DFT results

At the HSE06 hybrid DFT level, rhombohedral CrTiV2O6 (space group No. 146) shows a largest unsigned sphere-projected magnetic moment among chromium sites of 2.41 μ_B and a largest unsigned sphere-projected magnetic moment among vanadium sites of 2.01 μ_B.
At the HSE06 hybrid DFT level, triclinic KGe2VCl8 (space group No. 2) shows a largest unsigned sphere-projected magnetic moment among vanadium sites of 1.73 μ_B.